Computed values

When the ZnTe/Al<sub>x</sub>Ga<sub>1−x</sub>Sb (x = 0.0625) interface, (110) orientation, at the in-plane lattice constant of InAs is calculated with HSE06+SOC (remark: this method failed a lab check: barrier for electrons), the conduction band offset E<sub>c</sub>(Al<sub>0.0625</sub>Ga<sub>0.9375</sub>Sb) − E<sub>c</sub>(ZnTe) is -0.530 eV.